Simulation summary

According to MACE-MPA-0 (machine-learned potential), LiCrNbO4 in Imma (remark: doubtful: it relaxed to a cell whose proportions differ from the given one's by over 8%) has a unit cell volume (Z = 4) of 317.4 Å³. At the DFT-r2SCAN level, Fe<sub>2</sub>NiIr in I4/mmm, #139 shows a unit cell volume (Z = 2) of 98.56 Å³ and a volume per atom of 12.32 Å³. At the r2SCAN+U level, Al<sub>3</sub>MoO<sub>6</sub> in R-3, #148 shows a unit cell volume (hexagonal axes, 60 atoms) of 557.4 Å³ and a volume per atom of 9.290 Å³. According to r2SCAN+U, Zr2VO5 in Cc has a unit cell volume (32 atoms) of 403.2 Å³. According to DFT-r2SCAN, YInSe<sub>3</sub> in R3m, #160 has a unit cell volume (hexagonal axes) of 442.2 Å³ and a number of atoms in the cell of 15. At the rev-vdW-DF2 level, SnPbGeBr6 in P312 shows a unit cell volume of 297.4 Å³, a number of atoms in the cell of 9 and a volume per atom of 33.04 Å³. At the DFT-PBEsol level, Nb5Si3 in P63/mcm shows a unit cell volume (Z = 2) of 254.7 Å³. At the DFT-PBEsol level, fluorite-type platinum dialuminide shows a unit cell volume of 205.1 Å³, a number of atoms in the cell of 12 and a volume per atom of 17.09 Å³. According to DFT-r2SCAN, Ti<sub>2</sub>Mn<sub>3</sub>Ge in P6<sub>3</sub>/mmc, #194 has a unit cell volume of 170.0 Å³ and a number of formula units Z of 2. According to DFT-r2SCAN, NaLiCr2N4 in I-4 has a unit cell volume (16 atoms) of 193.6 Å³ and a volume per atom of 12.10 Å³. According to DFT-HSE06, CoNi2Si3P6 in C2 has a unit cell volume (Z = 2) of 393.6 Å³. At the r2SCAN+rVV10 level, HfSiTe<sub>4</sub> in Cmc2<sub>1</sub>, #36 shows a unit cell volume (Z = 4) of 696.2 Å³.